Within r2SCAN+rVV10, C18H18INOS (P-1) is found to have a per-atom electron population of the occupied N(2p) states of 2.7, an occupied N 2p band centre relative to the VBM of -6.28 eV, a per-atom electron population of the occupied S(3p) states of 3.7, an occupied S 3p band centre relative to the VBM of -4.40 eV, a per-atom electron population of the occupied I(5p) states of 5.7 and an occupied I 5p band centre relative to the VBM of -0.14 eV.

F-43m ZnSe(110) on P-3m1 CaMg2N2(10-11) was studied in r2SCAN+rVV10, where its ideal work of separation (W_sep) equals 0.56 J/m2, its shortest nearest-neighbour distance across the interface equals 1.96 Å and its potential step due to the interface dipole equals 1.47 eV.

NiPtZn (Cm) was studied in r2SCAN meta-GGA, where its shear modulus μ equals 69.2 GPa, its E-modulus equals 186 GPa, its Poisson's ratio ν equals 0.34, its mass density equals 13.5 g cm⁻³, its bulk modulus B equals 196 GPa and its universal anisotropic index equals 1.1.

Within r2SCAN meta-GGA, tetragonal sodium borohydride (P4_2/nmc) is found to have a mean phonon frequency ⟨ω⟩ for Na atoms of 129 cm-1, a mean phonon frequency ⟨ω⟩ for B atoms of 558 cm-1 and a mean phonon frequency ⟨ω⟩ for H atoms of 1306 cm-1.